Calculated properties

AgKTe in P6_3/mmc; r2SCAN, of the electrons alone, at long wavelengths; birefringence 0.797; refraction index 2.584
HgTlBr3 in Pnma; r2SCAN, of the electrons alone; birefringence 0.133; refraction index 2.245
Na10K11Cl21 in Imm2; r2SCAN, of the electrons alone, at long wavelengths; birefringence 0.002; refraction index 1.533
TlLu2CuTe4 in R3m; r2SCAN, of the electrons alone, at long wavelengths; birefringence 0.018; refraction index 3.133
TlI2 in P-1; r2SCAN, of the electrons alone, at long wavelengths; birefringence 1.775; refraction index 2.880
CaI3(SCN) in P21/m; r2SCAN, of the electrons alone; birefringence 0.650; refraction index 1.982
TlAgZnTe2 in I-4m2; r2SCAN, of the electrons alone; birefringence 0.050; refraction index 3.418
AgK2Sb in Cmcm; r2SCAN, of the electrons alone, at long wavelengths; birefringence 0.533; refraction index 2.560